{"compound": "hexagonal Zn2Ca", "space_group": "P6_3/mmc", "method": "DFT-r2SCAN", "percent change of axes for 1 percent of volume (a)": 0.35, "percent change of axes for 1 percent of volume (c)": 0.31}
{"compound": "amorphous silicon yttrium oxynitride (Si0.61Y0.39O1.313N0.328)", "method": "r²SCAN+rVV10", "remark": "a learned potential made the glass", "harmonic heat capacity (100 K) [J/(g K)]": 0.211, "harmonic heat capacity (150 K) [J/(g K)]": 0.327, "harmonic heat capacity (200 K) [J/(g K)]": 0.421, "harmonic heat capacity (250 K) [J/(g K)]": 0.497, "harmonic heat capacity (300 K) [J/(g K)]": 0.558, "harmonic heat capacity (400 K) [J/(g K)]": 0.646}
{"compound": "cubic TcGa3Ba4O12", "space_group": "Im-3m", "system": "ion: H, by: interstitial, directions: 3", "method": "r²SCAN (on a learned potential's structures, which DFT didn't relax again where its forces were small, with any size correction from that potential's own relaxations)", "migration barrier for interstitial H in all three directions [eV]": 0.22}
{"compound": "Ni (111) on top of BaO (110) (rock salt structure)", "method": "r²SCAN+rVV10 with HSE06 band edges", "electron barrier [eV]": 0.62}